Within r2SCAN+U, CaCrSi2O6 in Pbca is found to have a closest Si–O contact distance of 1.59 angstrom, a closest Cr–O contact distance of 2.00 angstrom and a closest Ca–O contact distance of 2.23 angstrom.
Sr2Cu(SeO3)2Cl2 in P21/c was studied in r2SCAN+U, where its closest Se–O contact distance equals 1.67 angstrom, its closest Cu–O contact distance equals 1.99 angstrom, its closest Sr–O contact distance equals 2.54 angstrom and its closest Cu–Cl contact distance equals 2.72 angstrom.
triclinic Dy6NiCl10 in P-1 was studied in r2SCAN+rVV10, where its closest Dy–Ni contact distance equals 2.56 angstrom and its closest Dy–Cl contact distance equals 2.65 angstrom.
Ag4Cu3F10 in Immm was studied in r2SCAN+U, where its closest Cu–F contact distance equals 1.88 angstrom and its closest Ag–F contact distance equals 2.26 angstrom.
rhombohedral La2RhPt6B in R-3m was studied in r2SCAN, where its closest Pt–B contact distance equals 2.09 angstrom, its closest Rh–Pt contact distance equals 2.66 angstrom and its closest La–Pt contact distance equals 3.10 angstrom.
Within r2SCAN, orthorhombic Y3CuS in Pnma is found to have a closest Y–S contact distance of 2.72 angstrom and a closest Y–Cu contact distance of 2.86 angstrom.
tetragonal IrZn3 in I4/mmm was studied in r2SCAN, where its closest Ir–Zn contact distance equals 2.65 angstrom and its shortest Zn–Zn distance equals 2.66 angstrom.
Within r2SCAN, monoclinic NaCeO(PO4) in C2/c is found to have a closest P–O contact distance of 1.54 angstrom, a closest Ce–O contact distance of 2.10 angstrom and a closest Na–O contact distance of 2.27 angstrom.